Calculated properties

We ran DFT-LDA on NbNi8Ga (P4/m, No. 83) and found that its net spin moment is 0.0 Bohr magnetons per atom.

When Li3Al3Se4S2 (Fdd2) is calculated with r²SCANh, the net spin moment is 0.0 Bohr magnetons per atom.

When LiGaH4 (Cmcm) is calculated with DFT (PBEsol), the net spin moment is 0.0 Bohr magnetons per atom.

We ran r²SCAN+rVV10 on CaNi2P2 (I4/mmm, No. 139) and found that its net spin moment is 0.0 Bohr magnetons per atom.

When LiZrPtIn (F-43m, No. 216) is calculated with DFT (PBE), the net spin moment is 0.0 Bohr magnetons per atom.

We ran r2SCAN meta-GGA on LiAuSn (Pnma, No. 62) and found that its net spin moment is 0.0 Bohr magnetons per atom.

When CaY2Br6 (C2/m) is calculated with rev-vdW-DF2, the net spin moment is 0.0 Bohr magnetons per atom.

We ran DFT (PBE) on Li3Ca4Zn5 (P-6m2, No. 187) and found that its net spin moment is 0.0 Bohr magnetons per atom.

When BaB2C2 (I4/mcm, No. 140) is calculated with r2SCAN meta-GGA, the net spin moment is 0.0 Bohr magnetons per atom.

We ran r²SCAN+rVV10 on InSiSe3 (R-3, No. 148) and found that its net spin moment is 0.0 Bohr magnetons per atom.

When Sc2Fe2C3 (C2/m, No. 12) is calculated with r2SCAN meta-GGA, the net spin moment is 0.0 Bohr magnetons per atom.

We ran r²SCAN+rVV10 on MgAlAsTe (P3m1, No. 156) and found that its net spin moment is 0.0 Bohr magnetons per atom.

When Pb2CdF6 (P31c, No. 159) is calculated with r2SCAN meta-GGA, the net spin moment is 0.0 Bohr magnetons per atom.

We ran HSE06 hybrid DFT on LiBC (F-43m) and found that its net spin moment is 0.0 Bohr magnetons per atom.

We ran r²SCAN+rVV10 on Ta3BS (Cmcm) and found that its net spin moment is 0.0 Bohr magnetons per atom.

We ran DFT (PBE) on AgBaYTe3 (Cmcm, No. 63) and found that its net spin moment is 0.0 Bohr magnetons per atom.